Computed values

LDA gives monoclinic ferric sulfide (C2/m) (remark: other calculations of this phase find no net moment) a total magnetic moment of 2.27 μB/formula unit.
r2SCAN gives trigonal KPd6B2 (P-31m) a total magnetic moment of 0.00 μB/formula unit.
r2SCAN+rVV10 gives monoclinic hafnium pyrophosphate (P21/c) a total magnetic moment of 0.00 μB/formula unit.
r2SCAN gives skutterudite rhodium triphosphide a total magnetic moment of 0.00 μB/formula unit.
r2SCAN predicts that ScCr2Te4 (C2/m) has a total magnetic moment of 6.99 μB/formula unit.
PBE gives tetragonal TiAgCuW (P4mm) (remark: doubtful) a total magnetic moment of 0.32 μB/formula unit.
LDA predicts that tetragonal CaPtMnSi2 (I-4m2) (remark: another spin order may be lower) has a total magnetic moment of 0.76 μB/formula unit.
PBE gives CuMnSeI (P4/nmm) a total magnetic moment of 0.00 μB/formula unit.
HSE06 predicts that tetragonal platinum monosulfide (P42/m) has a total magnetic moment of 0.00 μB/formula unit.
r2SCAN gives triclinic GaMo3O6 (P-1) a total magnetic moment of 0.00 μB/formula unit.
r2SCAN+rVV10 predicts that cubic Ag3NbS4 (P-43m) has a total magnetic moment of 0.00 μB/formula unit.
HSE06+D3 predicts that tetragonal AgCd2AlTe4 (I-42m) has a total magnetic moment of 0.00 μB/formula unit.
r2SCAN+rVV10 gives rhombohedral LaGe30MoTe32 (R3m) a total magnetic moment of 4.32 μB/formula unit.
r2SCAN+rVV10 predicts that tetragonal RbHg2In4 (I4/mmm) has a total magnetic moment of 0.00 μB/formula unit.
r2SCAN gives hexagonal LuNi5 (P6/mmm) a total magnetic moment of 1.75 μB/formula unit.
r2SCAN+rVV10 predicts that cubic Ni3BiN (Pm-3m) has a total magnetic moment of 0.00 μB/formula unit.
PBEsol predicts that rhombohedral RuIr2Co2 (R-3m) (remark: another spin order may be lower) has a total magnetic moment of 2.66 μB/formula unit.
r2SCAN gives alpha-lithium antimonide a total magnetic moment of 0.00 μB/formula unit.
r2SCAN predicts that hexagonal EuRh3B2 (P6/mmm) has a total magnetic moment of 6.94 μB/formula unit.
r2SCAN predicts that Y3MgCu4 (R-3m) has a total magnetic moment of 0.00 μB/formula unit.
r2SCAN gives Y3Co7Zn2 (R-3m) a total magnetic moment of 8.89 μB/formula unit.
r2SCAN predicts that kagome FeSn (P6/mmm) has a total magnetic moment of 2.39 μB/formula unit.
r2SCAN gives tetragonal Sr2MnPt3Ge4 (P-4m2) a total magnetic moment of 3.61 μB/formula unit.
LDA gives orthorhombic CaMg2MnSe4 (Fmmm) a total magnetic moment of 0.00 μB/formula unit.